First-principles data

compound & space group & method & remark & result \\
\hline
AgTi2(PO4)3 & R-3c & r²SCAN & - & highest lattice vibrational frequency 1242 1/cm; maximum ω$_{LO}$(Γ) 1242 1/cm; average phonon wavenumber 478 1/cm; equivalent Debye temperature for the first phonon frequency moment 917 K; widest phononic band gap 308 1/cm; zero-point energy (ZPE) 88.9 meV atom⁻¹ \\
trigonal Ba$_3$Nb$_2$VO$_9$ & P$\bar{3}$m1 & r2SCAN+U & - & highest lattice vibrational frequency 752 1/cm; maximum ω$_{LO}$(Γ) 751 1/cm; average phonon wavenumber 311 1/cm; equivalent Debye temperature for the first phonon frequency moment 597 K; widest phononic band gap 12 1/cm; zero-point energy (ZPE) 57.9 meV atom⁻¹ \\
trigonal ordered In$_{0.25}$Ga$_{0.75}$N & P3m1 & r²SCAN & - & highest lattice vibrational frequency 735 1/cm; maximum ω$_{LO}$(Γ) 735 1/cm; average phonon wavenumber 391 1/cm; equivalent Debye temperature for the first phonon frequency moment 750 K; widest phononic band gap 180 1/cm; zero-point energy (ZPE) 72.8 meV atom⁻¹ \\
LaBiO4 & C2/c & r²SCAN & - & highest lattice vibrational frequency 641 1/cm; maximum ω$_{LO}$(Γ) 635 1/cm; average phonon wavenumber 300 1/cm; equivalent Debye temperature for the first phonon frequency moment 576 K; widest phononic band gap 0 1/cm; zero-point energy (ZPE) 55.8 meV atom⁻¹ \\
Ca3Mn2O7 & Cmc21 & r2SCAN+U & - & highest lattice vibrational frequency 794 1/cm; average phonon wavenumber 356 1/cm; equivalent Debye temperature for the first phonon frequency moment 682 K; widest phononic band gap 31 1/cm; zero-point energy (ZPE) 66.2 meV atom⁻¹; gravimetric heat capacity at constant volume (298 K) 0.675 J/(g K) \\
monoclinic Cu$_2$Cr$_3$NbS$_8$ & C2 & r²SCAN & has imaginary modes; may be too low, without LO-TO splitting & highest lattice vibrational frequency 405 1/cm \\
orthorhombic Bi$_3$CuO$_6$ & Cmc2$_1$ & r²SCAN & has imaginary modes; may be too low, without LO-TO splitting & highest lattice vibrational frequency 536 1/cm \\
monoclinic CuBF$_4$ (cuprous tetrafluoroborate) & P2$_1$/c & r²SCAN & - & highest lattice vibrational frequency 1224 1/cm; maximum ω$_{LO}$(Γ) 1224 1/cm; average phonon wavenumber 409 1/cm; equivalent Debye temperature for the first phonon frequency moment 785 K; widest phononic band gap 210 1/cm; zero-point energy (ZPE) 76.1 meV atom⁻¹ \\
monoclinic As$_2$SeS$_2$ & P2$_1$/c & r2SCAN+rVV10 & - & highest lattice vibrational frequency 377 1/cm; maximum ω$_{LO}$(Γ) 374 1/cm; average phonon wavenumber 184 1/cm; equivalent Debye temperature for the first phonon frequency moment 354 K; widest phononic band gap 29 1/cm; zero-point energy (ZPE) 34.3 meV atom⁻¹ \\
orthorhombic Li$_3$AlSiO$_5$ & Pna2$_1$ & r²SCAN & - & highest lattice vibrational frequency 1096 1/cm; maximum ω$_{LO}$(Γ) 1096 1/cm; average phonon wavenumber 483 1/cm; equivalent Debye temperature for the first phonon frequency moment 927 K; widest phononic band gap 50 1/cm; zero-point energy (ZPE) 89.9 meV atom⁻¹ \\
Ba3LaS4 & P2/c & r2SCAN+rVV10 & - & highest lattice vibrational frequency 241 1/cm; average phonon wavenumber 144 1/cm; equivalent Debye temperature for the first phonon frequency moment 276 K; widest phononic band gap 34 1/cm; zero-point energy (ZPE) 26.8 meV atom⁻¹; gravimetric heat capacity at constant volume (298 K) 0.280 J/(g K) \\
monoclinic Ag$_2$ZnSnTe$_3$S & Cm & r2SCAN+rVV10 & may be too low, without LO-TO splitting & highest lattice vibrational frequency 301 1/cm \\
orthorhombic BaTm$_2$ZnO$_5$ & Pnma & r²SCAN & - & highest lattice vibrational frequency 626 1/cm; average phonon wavenumber 281 1/cm; equivalent Debye temperature for the first phonon frequency moment 538 K; widest phononic band gap 0 1/cm; zero-point energy (ZPE) 52.2 meV atom⁻¹; gravimetric heat capacity at constant volume (298 K) 0.303 J/(g K) \\
wurtzite-stannite copper cadmium tin sulphide & - & r²SCAN & - & highest lattice vibrational frequency 359 1/cm; maximum ω$_{LO}$(Γ) 359 1/cm; average phonon wavenumber 186 1/cm; equivalent Debye temperature for the first phonon frequency moment 356 K; widest phononic band gap 79 1/cm; zero-point energy (ZPE) 34.5 meV atom⁻¹ \\
SbAsTeSe2 & R3m & r2SCAN+rVV10 & may be too low, without LO-TO splitting & highest lattice vibrational frequency 219 1/cm \\
orthorhombic Ag$_3$TaTe$_2$Se$_2$ & Cmm2 & r2SCAN+rVV10 & - & highest lattice vibrational frequency 258 1/cm; maximum ω$_{LO}$(Γ) 258 1/cm; average phonon wavenumber 122 1/cm; equivalent Debye temperature for the first phonon frequency moment 234 K; widest phononic band gap 44 1/cm; zero-point energy (ZPE) 22.7 meV atom⁻¹ \\